Calculated properties

At the PET-OMat-S (machine-learned potential) level, CuPt5P (space group P4/mmm, #123) shows a volume of the conventional unit cell of 105.9 Å³, a number of formula units Z of 1 and a volume per atom of 15.13 Å³.

At the r2SCAN+rVV10 level, RaPuCl6 (space group R-3) shows a volume of the conventional unit cell (hexagonal axes) of 779.5 Å³ and a number of atoms in the cell of 24.

At the DFT-PBEsol level, CrNbCN (space group P3m1, #156) shows a volume of the conventional unit cell (Z = 1) of 38.14 Å³.

At the DFT-r2SCAN level, PdBaGeSi2 (space group I4mm, #107) shows a volume of the conventional unit cell (Z = 2) of 206.4 Å³.

At the DFT (LDA) level, Be2Pd (space group Fd-3m, #227) shows a volume of the conventional unit cell (Z = 8) of 229.7 Å³ and a volume per atom of 9.570 Å³.

At the DFT (LDA) level, cobalt (space group Fm-3m, #225) shows a volume of the conventional unit cell (4 atoms) of 40.23 Å³ and a volume per atom of 10.06 Å³.

At the DFT-r2SCAN level, YFe2Co9 (space group P4/mbm) shows a volume of the conventional unit cell of 299.0 Å³ and a number of formula units Z of 2.

According to PET-OMat-S (machine-learned potential), Mg2Si2As3P (space group C2, #5) has a volume of the conventional unit cell (16 atoms) of 373.4 Å³ and a volume per atom of 23.34 Å³.

According to DFT-r2SCAN, Hg4Sr6Si (space group P4/mmm, #123) has a volume of the conventional unit cell (11 atoms) of 360.4 Å³.

At the r2SCAN+rVV10 level, SnNa2Se3 (space group C2/m, #12) shows a volume of the conventional unit cell (Z = 4) of 577.4 Å³.

According to DFT-r2SCAN, La2CuInS5 (space group Cmc21) has a volume of the conventional unit cell (36 atoms) of 774.4 Å³ and a volume per atom of 21.51 Å³.

According to SOGGA11, thallium tantalum selenide (space group I-43m, #217) has a volume of the conventional unit cell of 726.3 Å³ and a number of formula units Z of 2.

According to r2SCAN+rVV10, RaSeS2 (space group P-421m, #113) has a volume of the conventional unit cell (Z = 2) of 216.4 Å³.

At the DFT-r2SCAN level, BaPbTi2O6 (space group Amm2) shows a volume of the conventional unit cell of 260.8 Å³ and a number of formula units Z of 2.

According to r2SCAN+D3(BJ), RuWVTa (space group P4mm, #99) has a volume of the conventional unit cell (Z = 1) of 59.77 Å³.

According to DFT-r2SCAN, LiCr2O4 (space group P21/c) has a volume of the conventional unit cell of 122.9 Å³, a number of atoms in the cell of 14 and a volume per atom of 8.780 Å³.

At the DFT-PBEsol level, Zn3HgBeSe5 (space group Imm2, #44) shows a volume of the conventional unit cell (20 atoms) of 448.6 Å³.

According to MACE-MPA-0 (machine-learned potential), Pd2BaP4 (space group I4/mmm, #139) has a volume of the conventional unit cell of 290.4 Å³, a number of formula units Z of 2 and a volume per atom of 20.74 Å³.

According to PBE0, Ge4SSe2Te (space group R3m) has a volume of the conventional unit cell (hexagonal axes) of 574.6 Å³ and a number of formula units Z of 3.

According to r2SCAN+rVV10, Sb4TeSe5 (space group P21/c, #14) has a volume of the conventional unit cell (40 atoms) of 1156 Å³.

According to r2SCAN+rVV10, IrCo5Nb2 (space group I4/mmm, #139) has a volume of the conventional unit cell (Z = 2) of 195.6 Å³.

At the SevenNet-0+D3(BJ) (machine-learned potential) level, Nb3TaO10 (space group Pm, #6) (remark: doubtful: it relaxed to a cell whose proportions differ from the given one's by over 8%) shows a volume of the conventional unit cell of 236.0 Å³ and a number of atoms in the cell of 14.

At the PBE+D3(BJ) level, Bi5SbTe6 (space group P3m1) shows a volume of the conventional unit cell of 396.7 Å³ and a number of formula units Z of 1.

According to PBEsol+D3(BJ), BiSbSe3 (space group R3m, #160) has a volume of the conventional unit cell (hexagonal axes, 15 atoms) of 384.7 Å³.

At the DFT-r2SCAN level, NbC (space group Pm-3m) shows a volume of the conventional unit cell (Z = 3) of 83.56 Å³.

According to DFT-PBEsol, Sc2Sb (space group P4/nmm) has a volume of the conventional unit cell of 134.4 Å³ and a number of atoms in the cell of 6.

At the r2SCAN+rVV10 level, PCl9 (space group C2) shows a volume of the conventional unit cell (20 atoms) of 604.0 Å³.

According to DFT-r2SCAN, HfTiCu (space group P4/mmm) has a volume of the conventional unit cell (Z = 2) of 101.2 Å³.

At the SevenNet-l3i5 (machine-learned potential) level, InY2O (space group R-3m, #166) shows a volume of the conventional unit cell (hexagonal axes, Z = 3) of 239.7 Å³.

According to DFT-PBEsol, SnTe2O6 (space group Pa-3, #205) has a volume of the conventional unit cell of 610.4 Å³ and a number of formula units Z of 4.

According to DFT-HSE06, AlZnNi4Zr2 (space group P-3m1, #164) has a volume of the conventional unit cell (8 atoms) of 115.0 Å³ and a volume per atom of 14.38 Å³.

According to HSE12s, InBiNa2Te4 (space group P2/m, #10) has a volume of the conventional unit cell of 252.4 Å³ and a number of atoms in the cell of 8.